First-principles data

Calculations on bismuth iron titanium oxide (Bi2FeTiO6) [P1] with r2SCAN+U and HSE06 (remark: signs depend on the cell's orientation) yield an e31 of 2.99 C/m², an e32 of 2.34 C/m², an e33 of 2.81 C/m², an e34 of -0.17 C/m², an e35 of -0.12 C/m² and an e36 of -0.12 C/m².
Calculations on a (10-12) slab of strontium gallium oxide (SrGa12O19) [P6_3/mmc] with r²SCAN yield a surface ionisation energy of 5.33 eV.
With r2SCAN+rVV10, we obtain for rubidium erbium protactinium telluride (Rb2Er2PaTe6) [C2/m] (remark: 4f levels left out) a distance to the convex hull of 5 meV/atom, a mass per unit volume of 5.76 g cm⁻³ and a total magnetic moment μ_tot excluding 4f electrons of 1 μB per formula unit.
Calculations on YTaFe [P4/nmm] with r²SCAN yield a real part of the relative permittivity at 633 nm of 4.9 and an imaginary permittivity ε″ at 633 nm of 19.
With r²SCAN, we obtain for MgTi2O2(PO4)2(100) [P2_1/c] (terminated by a half-occupied layer of Mg, with O beneath, from the bulk band edges) a conduction band minimum below the vacuum level of 4.92 eV.
Calculations on Cu3V2O9(O2) [C2/m] with r²SCAN yield a distance to the convex hull of 54 meV/atom, a cohesive energy of 4.61 eV/atom and a mass per unit volume of 3.56 g cm⁻³.
Calculations on CuC10N2H8Cl4 [P-1] with r2SCAN+rVV10 yield a dNN(H–C) of 1.08 Å, a dNN(N–C) of 1.34 Å, a closest C–C contact distance of 1.38 Å, a dNN(C–Cl) of 1.73 Å, a dNN(N–Cu) of 2.00 Å and a dNN(Cu–Cl) of 2.30 Å.
Calculations on holes in Cu2GaAlS4 [I-42m] with HSE06 + spin-orbit coupling yield a Seebeck coefficient (1e+18 cm⁻³ doping, 600 K) of 662 uV/K, a Seebeck coefficient (1e+19 cm⁻³ doping, 600 K) of 465 uV/K, a Seebeck coefficient (1e+20 cm⁻³ doping, 600 K) of 273 uV/K and a Seebeck coefficient (1e+21 cm⁻³ doping, 600 K) of 125 uV/K.
Calculations on lanthanum bismuth bromide (La7BiBr12) [R-3m] with r2SCAN+rVV10 yield a Bader volume averaged over La sites of 24.0 Å3, a Bader volume averaged over Bi sites of 48.3 Å3 and a Bader volume averaged over Br sites of 32.2 Å3.
Calculations on P-421m BaS3(101) on I4/mcm AgAuF4(112) with r2SCAN+rVV10 yield an interfacial work of separation of 1.02 J/m², a minimum interfacial distance of 2.43 Å and an interfacial dipole shift of -2.18 eV.
Calculations on La3RhAu intermetallic [Cmcm] with r²SCAN yield an unscreened intraband plasma energy of 2.76 eV, an unscreened plasma energy (minimum over polarisation directions) of 2.60 eV, a lowest plasmon frequency of 11.05 eV, a plasmonic quality factor −ε1/ε2 at 633 nm of 0.55, a solar absorptance αs (opaque) of 40 % and a visible light transmittance of a 10 nm film of 38 %.
Calculations on hole self-trapping in trigonal K2GeF6 with r²SCAN yield a polaron binding energy of 1.75 eV, an energy level above the valence band maximum of 4.30 eV and a strain energy of the distorted lattice of 2.55 eV.